Calculated properties

Formula, Symmetry, Theory, Unit cell volume (hexagonal axes) [Å³], Number of formula units Z
Ga4InSb5, "R3m, no. 160", DFT-PBE, 938.6, 3